Q: What does r²SCAN+rVV10 with HSE06 band edges give for MoSSe monolayer (S side down) supported on Pt (110) (remark: this method failed a lab check: a barrier's change between two contacts, against spectra)?
A: The Schottky barrier height for electrons is 0.755 eV and the Schottky barrier height for holes is 1.192 eV.

Task: estimate the r²SCAN with HSE06 band edges result for ZrNi2Si2 on GaN(000-1) (remark: this method failed its lab check).
Answer: Schottky barrier height for electrons 0.35 eV and Schottky barrier height for holes 2.80 eV

Task: estimate the r²SCAN+rVV10 with HSE06 band edges result for a tetragonal MnPt (110)/monoclinic SrNb<sub>2</sub>O<sub>6</sub> (010) Schottky contact (remark: this method failed a lab check: a barrier's change between two metals on one substrate).
Answer: Schottky barrier height for electrons 0.65 eV and Schottky barrier height for holes 3.86 eV

Task: estimate the r²SCAN with HSE06 band edges result for Gd on InAlP2(110) (remark: this method failed a lab check: a barrier's change between two contacts on one III–V crystal; this method failed a lab check: a barrier's change between two nitrides or other such compounds on Si or Ge; 4f levels left out).
Answer: Schottky barrier height for electrons 0.94 eV and Schottky barrier height for holes 1.29 eV

Q: What does r²SCAN+rVV10 with HSE06 band edges give for a hexagonal MoC (10-10)/orthorhombic PbZrO<sub>3</sub> (001) Schottky contact (remark: this method failed a lab check: a barrier's change between two metals on one substrate)?
A: The Schottky barrier height for electrons is 1.48 eV and the Schottky barrier height for holes is 2.05 eV.

Task: estimate the r²SCAN+rVV10 with HSE06 band edges result for the TiAl (101)–BeAl<sub>2</sub>O<sub>4</sub> (100) interface.
Answer: Schottky barrier height for electrons 4.54 eV

Task: estimate the r²SCAN+rVV10 with HSE06 band edges result for the TiAl (101)–baddeleyite-structured HfO<sub>2</sub> (001) interface.
Answer: Schottky barrier height for electrons 1.28 eV

Task: estimate the r²SCAN+rVV10 with HSE06 band edges result for GeS monolayer supported on Td-MoTe<sub>2</sub> (remark: this method failed a lab check: a barrier's change between two contacts, against spectra).
Answer: Schottky barrier height for electrons 1.64 eV and Schottky barrier height for holes 0.76 eV

Task: estimate the r²SCAN with HSE06 band edges result for a CaSi/ZnSe (110) Schottky contact (remark: this method failed a lab check: a barrier's change between two contacts on one III–V crystal; this method failed a lab check: a barrier's change between two nitrides or other such compounds on Si or Ge).
Answer: Schottky barrier height for electrons 0.12 eV and Schottky barrier height for holes 2.17 eV

Q: What does r²SCAN with HSE06 band edges give for an AuAl<sub>2</sub>/Si (111) Schottky contact (remark: this method failed its lab check)?
A: The Schottky barrier height for electrons is 0.78 eV and the Schottky barrier height for holes is 0.34 eV.

Task: estimate the r²SCAN+rVV10 with HSE06 band edges result for P63/mmc Mg(10-11) on P63/mmc SrAgP(10-10) (remark: this method failed a lab check: a barrier's change between two metals on one substrate).
Answer: Schottky barrier height for electrons 0.860 eV and Schottky barrier height for holes 0.0825 eV

Q: What does r²SCAN with HSE06 band edges give for a Pb/Si (111) Schottky contact?
A: The Schottky barrier height for electrons is 0.82 eV and the Schottky barrier height for holes is 0.30 eV.
When Pb on Si is measured, the Schottky barrier for electrons is 0.61 eV ((111) face, n-type Si, polycrystalline metal, I-V) and the Schottky barrier for holes is 0.55 eV (300 K, p-type).

Q: What does r²SCAN+rVV10 with HSE06 band edges give for Fm-3m Au(110) on I4/mcm BaTe2(112) (remark: this method failed a lab check: a barrier's change between two metals on one substrate)?
A: The Schottky barrier height for electrons is 0.790 eV and the Schottky barrier height for holes is 0.290 eV.

Task: estimate the r²SCAN+rVV10 with HSE06 band edges result for a cubic Ac (110)/tetragonal MgSiAs<sub>2</sub> (101) Schottky contact (remark: this method failed a lab check: a barrier's change between two metals on one substrate).
Answer: Schottky barrier height for electrons 0.34 eV and Schottky barrier height for holes 1.42 eV

Q: What does r²SCAN+rVV10 with HSE06 band edges give for a tetragonal CoPt (001)/tetragonal CaWO<sub>4</sub> (001) Schottky contact (remark: this method failed a lab check: a barrier's change between two metals on one substrate)?
A: The Schottky barrier height for electrons is 1.19 eV and the Schottky barrier height for holes is 4.39 eV.

Q: What does r²SCAN+rVV10 with HSE06 band edges give for a hexagonal Ru (10-10)/tetragonal SnF<sub>4</sub> (001) Schottky contact (remark: this method failed a lab check: a barrier's change between two metals on one substrate)?
A: The Schottky barrier height for electrons is 0.0147 eV and the Schottky barrier height for holes is 5.53 eV.

Task: estimate the r²SCAN+rVV10 with HSE06 band edges result for the Pt (111)–SnO<sub>2</sub> (100) interface.
Answer: Schottky barrier height for electrons 0.49 eV

Q: What does r²SCAN with hybrid band edges give for 4H-SiC covered by a-Si<sub>0.6</sub>Ga<sub>0.4</sub>O<sub>1.8</sub> (remark: a learned potential made the glass; this method failed a lab check: barrier for electrons)?
A: The CBO (barrier for electrons) is 0.872 eV.

Task: estimate the r²SCAN with HSE06 band edges result for Pt2Ga3 on ZnS(110) (remark: this method failed its lab check).
Answer: Schottky barrier height for electrons 1.68 eV and Schottky barrier height for holes 1.68 eV

Task: estimate the r²SCAN+rVV10 with HSE06 band edges result for a cubic LaPt<sub>2</sub> (100)/cubic BaO (100) Schottky contact (remark: this method failed a lab check: a barrier's change between two metals on one substrate).
Answer: Schottky barrier height for electrons 0.124 eV and Schottky barrier height for holes 3.10 eV

Task: estimate the r²SCAN with HSE06 band edges result for a Lu<sub>3</sub>Si<sub>5</sub>/Si (001) Schottky contact, with segregated Li (remark: this method failed its lab check).
Answer: Schottky barrier height for electrons 0.05 eV and Schottky barrier height for holes 1.07 eV

Q: What does r²SCAN+rVV10 with HSE06 band edges give for P4/mmm TiAl(101) on Pnma Mg2SiO4(100) (remark: this method failed a lab check: a barrier's change between two metals on one substrate)?
A: The Schottky barrier height for electrons is 2.61 eV and the Schottky barrier height for holes is 4.17 eV.

Q: What does r²SCAN+rVV10 with HSE06 band edges give for the Zn (0001)–4H-structured SiC (11−20) interface?
A: The Schottky barrier height for electrons is 1.44 eV.

Task: estimate the r²SCAN+rVV10 with HSE06 band edges result for an orthorhombic YGe (010)/trigonal MgCl<sub>2</sub> (0001) Schottky contact, lattice match 2 (remark: this method failed a lab check: a barrier's change between two metals on one substrate).
Answer: Schottky barrier height for electrons 0.0242 eV and Schottky barrier height for holes 6.98 eV